Simulation summary

When SnGaAg (Cm) is calculated with r2SCAN, the energy above hull is 112 meV/atom, the cohesive energy is 2.88 eV/atom, the states at Fermi level is 0.33 per eV per atom, the unenhanced Sommerfeld coefficient is 2.34 mJ/(mol K²), the density is 7.99 g/cm³ and the formation energy with spin-orbit coupling is 0.108 eV/atom.